monoclinic Tl2Mn3F8 in No. 12 | HSE06 with independent particles, at long wavelengths | HSE06 independent-particle birefringence in the long-wavelength limit: 0.014 | HSE06 independent-particle refractive index in the long-wavelength limit: 1.60
orthorhombic Y2Co3 in No. 71 | DFT (r2SCAN) | net magnetization: 0.00 Bohr magnetons per atom
monoclinic NpV2O6 in No. 12 | r2SCAN+U | electron effective mass: 6.40 m₀
La3Pt4In2Ge2 in P-3m1 | DFT (r2SCAN) | absorption cross section per particle volume (C_abs/V) for a small sphere immersed in water, 400 to 700 nm: 20 μm²/μm³ | absorption cross section per particle volume (C_abs/V) for a small sphere immersed in water, 700 to 1350 nm: 5.7 μm²/μm³
Zr4ZnC2 in Cmcm | DFT (r2SCAN) | volume: 16.4 A^3/atom
Pt3Al in I4/mcm | DFT (r2SCAN) | interband contribution to ε2 at 0.5 eV: 29 | interband contribution to ε2 at 0.75 eV: 77 | interband contribution to ε2 at 1 eV: 36 | interband contribution to ε2 at 1.25 eV: 22 | interband contribution to ε2 at 1.5 eV: 20 | interband contribution to ε2 at 2 eV: 30
orthorhombic Tb3OsO7 in No. 63 | DFT (r2SCAN) | energy separation to the next valence band of the same spin: 0.00 eV
Ti2Sn3O10 in Cmm2, holes | HSE06+SOC | (PF/τ)_max (300 K): 3.6 ×10¹⁰ W/(m K² s) | (PF/τ)_max (600 K): 8.0 ×10¹⁰ W/(m K² s) | (PF/τ)_max (900 K): 14 ×10¹⁰ W/(m K² s)
NiPtBi4 in P21/c | r2SCAN+rVV10 | ρλ along the worst axis: 27.9 ×10⁻¹⁶ Ω m²
orthorhombic SrCu3O4 in No. 65, temp. 600 K | DFT (r2SCAN) | lattice thermal conductivity (κl) along [100]: 4.5 W/(m·K) | κL,b: 4.1 W/(m·K) | κL,c: 1.6 W/(m·K)
cubic Si3N4, N_i defect | r2SCAN with HSE06 band edges (remark: further charges may be stable) | zero-phonon line for hole capture in charge state -1: 2.61 eV | relaxation energy E_rel (hole capture, initial charge -1): 0.83 eV | average phonon energy for hole capture in charge state -1: 113 meV | lower bound on the HR factor for hole capture at charge -1: 7.3 | classical barrier ΔEb for non-radiative hole capture in the -1 charge state: 0.97 eV | Eem (radiative h⁺ capture, initial charge -1): 1.79 eV
tetragonal Fr5Br4F in No. 79 | r2SCAN+rVV10 | formation enthalpy: -2.08 eV/atom
zinc-blende CdTe, diffusion of interstitial H, q=-1 | DFT (r2SCAN) (remark: this method missed its lab check) | migration energy for three-dimensional diffusion: 0.80 eV
PtInSi in P4/nmm | LDA (VWN) | density of states N(E) averaged over approximately EF ± 0.2 eV: 0.337 states/eV per atom
orthorhombic Ba4Pd5As5 in No. 63 | DFT (r2SCAN) | Ba 5d partial density of states at the Fermi level per eV per Ba atom: 0.24 | Pd 4d partial density of states at the Fermi level per eV per Pd atom: 0.28 | As 4s partial density of states at the Fermi level per eV per As atom: 0.014 | As 4p partial density of states at the Fermi level per eV per As atom: 0.48
tetragonal Sr2Rh4GaSn3 in No. 115 | DFT (r2SCAN) | magnitude of e²qQ/h at the Ga site: 1.55 MHz | Ga NQR frequency ν_NQR (highest line): 0.773 MHz
tetragonal HfMnGe in No. 139 | DFT (r2SCAN) | magnitude of e²qQ/h at the Mn site: 10.4 MHz | Mn NQR frequency ν_NQR (highest line): 2.96 MHz | principal EFG component Vzz at the Ge site: 1.68 ×10²¹ V/m² | asymmetry parameter of the electric field gradient at Ge: 0.00 | magnitude of e²qQ/h at the Ge site: 7.95 MHz | Ge NQR frequency ν_NQR (highest line): 1.32 MHz
tetragonal Cd4Te2SeS in No. 82 | r2SCAN+rVV10 | elastic shear modulus: 14 GPa | Young's modulus: 40 GPa
monoclinic CoIr6Zn in No. 12 | DFT (r2SCAN) | ρλ along the worst axis: 23.3 ×10⁻¹⁶ Ω m²
LaY3O6 in C2 | DFT (r2SCAN) (remark: signs depend on the cell's orientation) | piezoelectric coefficient e34: -0.03 C/m2 | piezoelectric coefficient e36: 0.01 C/m2
rhombohedral Sc4PdAg2Al in No. 166 | DFT (r2SCAN) | stiffness matrix element C11: 147 GPa | stiffness matrix element C12: 77.1 GPa | stiffness matrix element C13: 56.4 GPa | stiffness matrix element C33: 170 GPa | stiffness matrix element C44: 34.9 GPa | stiffness matrix element C14: -13.5 GPa
hexagonal CaGa2 in No. 194 | r2SCAN+SOC (remark: The undoped crystal's own electrons and holes change the coefficient by 10 μV/K or more up to 10²⁰ per cm³ at 300 K, up to 10²⁰ at 600 K and up to 10²¹ at 900 K, and the second set's often at heavier doping and lower temperature too. Those values, of which some even have their sign reversed, hang on the overlap, and on giving electrons and holes the same relaxation time. r2SCAN can close a real gap. HSE06 gives these bands no gap) | intrinsic thermopower at 300 K with a scattering rate proportional to the density of states: 3 μV/K | intrinsic thermopower at 600 K with a scattering rate proportional to the density of states: 6 μV/K | intrinsic thermopower at 900 K with a scattering rate proportional to the density of states: 7 μV/K
tetragonal LiW3Si6 in No. 129 | r2SCAN+rVV10 | volumetric mass density: 8.84 g/cc | energy above the convex hull of competing phases: 73 meV atom⁻¹ | E_coh: 5.82 eV/atom | D(EF): 0.30 per eV per atom
Cd3ZnTe4 in P-43m | r2SCAN and r2SCAN+rVV10 | highest polar LO phonon frequency: 182 1/cm